Computed values

| compound | symmetry | functional | remark | highest zone-center phonon [cm-1] |
|---|---|---|---|---|
| Pt2B | Pnnm | GGA-PBEsol | without LO-TO splitting | 604 |